r2SCAN meta-GGA predicts that Sr2YNpO6 [P21/c] has a DOS effective mass m$_{d}$* of the conduction band of 14 m_e, a CB effective density of states at 300 K of 1.3e+21 cm^-3, an energy separation to the next conduction band of the same spin of 0.00 eV, a m$_{h}$ of 11 m_e, a hole DOS effective mass of 8.1 m_e and a valence band effective density of states N$_{v}$ at 300 K of 5.8e+20 cm^-3.
r2SCAN+U gives Ba$_{4}$MgU$_{3}$O$_{12}$ [C2/m] a DOS effective mass m$_{d}$* of the conduction band of 4.9 m_e, a CB effective density of states at 300 K of 2.7e+20 cm^-3, an energy separation to the next conduction band of the same spin of 0.00 eV, an exchange splitting between the conduction band minima of the two spin channels of 0.35 eV, a hole DOS effective mass of 13 m_e and a valence band effective density of states N$_{v}$ at 300 K of 1.2e+21 cm^-3.